At the DFT-PBEsol level, KZnAs [P63/mmc] shows a wavenumber of the lowest-lying optical phonon at the Brillouin zone centre (negative if imaginary) of 45.50 cm⁻¹, an orientation-averaged phonon thermal conductivity at room temperature of 3.197 W m⁻¹ K⁻¹, an in-plane (⊥ c) lattice thermal conductivity at room temperature of 4.228 W m⁻¹ K⁻¹, a c-axis lattice thermal conductivity at room temperature of 1.134 W m⁻¹ K⁻¹ and an average lattice thermal conductivity of the isotopically pure crystal at room temperature of 3.238 W m⁻¹ K⁻¹. According to DFT-PBEsol, ScAlAs2 [P-4m2] has a wavenumber of the lowest-lying optical phonon at the Brillouin zone centre (negative if imaginary) of 61.52 cm⁻¹. At the DFT-PBEsol level, rutile SnO2 [P42/mnm] (-0.5% uniaxial strain along [001]) shows a wavenumber of the lowest-lying optical phonon at the Brillouin zone centre (negative if imaginary) of 101.6 cm⁻¹, an orientation-averaged phonon thermal conductivity at room temperature of 39.31 W m⁻¹ K⁻¹, an in-plane (⊥ c) lattice thermal conductivity at room temperature of 32.60 W m⁻¹ K⁻¹, a c-axis lattice thermal conductivity at room temperature of 52.73 W m⁻¹ K⁻¹ and an average lattice thermal conductivity of the isotopically pure crystal at room temperature of 41.50 W m⁻¹ K⁻¹. When unstrained SnO2 (P42/mnm) is measured, the thermal conductivity is 30.3 W/(m K) (ceramic, 311 K, 98% SnO2, bulk density 6.62 g/cm3). When unstrained SnO2 (rutile, P42/mnm) is measured, the thermal conductivity is 55 W/(m K) (in the basal plane). When unstrained SnO2 (tetragonal, P42/mnm) is measured, the thermal conductivity is 51.4 W/(m K) (single crystal, along c, 298 K, laser flash). According to PET-OMat-S (machine-learned potential), Ta2RhAl5 [P4/mmm] has a wavenumber of the lowest-lying optical phonon at the Brillouin zone centre (negative if imaginary) of 67.78 cm⁻¹. At the DFT-PBEsol level, half-Heusler titanium nickel stannide shows a wavenumber of the lowest-lying optical phonon at the Brillouin zone centre (negative if imaginary) of 225.9 cm⁻¹, an orientation-averaged phonon thermal conductivity at room temperature of 17.37 W m⁻¹ K⁻¹ and an average lattice thermal conductivity of the isotopically pure crystal at room temperature of 18.30 W m⁻¹ K⁻¹. Experimentally, TiNiSn (F-43m) has a thermal conductivity of 9 W/(m K) (half-Heusler, 298 K, total, approximate). At the SevenNet-l3i5 (machine-learned potential) level, WCrCuAl5 [P4/mmm] shows a wavenumber of the lowest-lying optical phonon at the Brillouin zone centre (negative if imaginary) of 95.36 cm⁻¹. At the DFT-PBEsol level, HfPd2Si2 [I4/mmm] shows a wavenumber of the lowest-lying optical phonon at the Brillouin zone centre (negative if imaginary) of 54.01 cm⁻¹. At the MACE-MPA-0 (machine-learned potential) level, TaRhAl2 [P4/mmm] shows a wavenumber of the lowest-lying optical phonon at the Brillouin zone centre (negative if imaginary) of 67.52 cm⁻¹. At the DFT-r2SCAN level, W4Al2CN [P-3m1] shows a wavenumber of the lowest-lying optical phonon at the Brillouin zone centre (negative if imaginary) of 29.60 cm⁻¹. At the SevenNet-0 (machine-learned potential) level, Zn2SSe [P3m1] (+2% uniaxial strain along [11-20], other dimensions held) shows a wavenumber of the lowest-lying optical phonon at the Brillouin zone centre (negative if imaginary) of 68.05 cm⁻¹. At the SevenNet-0 (machine-learned potential) level, NbMoSiC [P-6m2] shows a wavenumber of the lowest-lying optical phonon at the Brillouin zone centre (negative if imaginary) of 75.63 cm⁻¹. At the SevenNet-0 (machine-learned potential) level, AuInAl [F-43m] shows a wavenumber of the lowest-lying optical phonon at the Brillouin zone centre (negative if imaginary) of 118.2 cm⁻¹. According to DFT-PBEsol, fluorite-type nickel disilicide (at 4 GPa) has a wavenumber of the lowest-lying optical phonon at the Brillouin zone centre (negative if imaginary) of 325.2 cm⁻¹, an electron-phonon mass enhancement parameter λ of 0.261 and an electron MFP at room temperature of 13.96 nm. According to PET-OMat-S (machine-learned potential), ZrSi3C2Ge2 [P3m1] has a wavenumber of the lowest-lying optical phonon at the Brillouin zone centre (negative if imaginary) of 57.80 cm⁻¹. According to DFT-PBEsol, fluorite-type PtGa2 [Fm-3m] (+3.38% shear strain between [110] and [001]) has a wavenumber of the lowest-lying optical phonon at the Brillouin zone centre (negative if imaginary) of 164.3 cm⁻¹, an electron-phonon mass enhancement parameter λ of 0.669 and an electron MFP at room temperature of 7.651 nm. According to PET-OMAD-S (machine-learned potential), WSi3C4 [P3m1] has a wavenumber of the lowest-lying optical phonon at the Brillouin zone centre (negative if imaginary) of 84.87 cm⁻¹. According to PET-OMAD-S (machine-learned potential), silicon(IV) selenide (SiSe2) [P41212] has a wavenumber of the lowest-lying optical phonon at the Brillouin zone centre (negative if imaginary) of 41.50 cm⁻¹. At the DFT-PBEsol level, Pb2SnS2Se [I4/mmm] (-0.75% biaxial strain in the (001) plane) shows a wavenumber of the lowest-lying optical phonon at the Brillouin zone centre (negative if imaginary) of 36.89 cm⁻¹. At the DFT-PBEsol level, NaNCO [R3m] (-0.75% biaxial strain in the (0001) plane) shows a wavenumber of the lowest-lying optical phonon at the Brillouin zone centre (negative if imaginary) of 119.6 cm⁻¹. At the DFT-PBEsol level, gallium(III) antimonide (GaSb) (+2% biaxial strain in the (001) plane, other dimensions held) shows a wavenumber of the lowest-lying optical phonon at the Brillouin zone centre (negative if imaginary) of 208.7 cm⁻¹. According to DFT-PBEsol, Li2ZrN2 [P-3m1] (-1% uniaxial strain along [11-20]) has a wavenumber of the lowest-lying optical phonon at the Brillouin zone centre (negative if imaginary) of 210.7 cm⁻¹, an orientation-averaged phonon thermal conductivity at room temperature of 14.42 W m⁻¹ K⁻¹, an in-plane (⊥ c) lattice thermal conductivity at room temperature of 17.83 W m⁻¹ K⁻¹, a c-axis lattice thermal conductivity at room temperature of 7.597 W m⁻¹ K⁻¹ and an average lattice thermal conductivity of the isotopically pure crystal at room temperature of 14.82 W m⁻¹ K⁻¹. At the MACE-MPA-0 (machine-learned potential) level, delafossite AgRhO2 shows a wavenumber of the lowest-lying optical phonon at the Brillouin zone centre (negative if imaginary) of 86.10 cm⁻¹. At the DFT-PBE level, YGaN2 [P-4m2] shows a wavenumber of the lowest-lying optical phonon at the Brillouin zone centre (negative if imaginary) of 160.7 cm⁻¹. According to DFT-PBEsol, D022 niobium trialuminide (-1% uniaxial strain along [110]) has a wavenumber of the lowest-lying optical phonon at the Brillouin zone centre (negative if imaginary) of 174.6 cm⁻¹.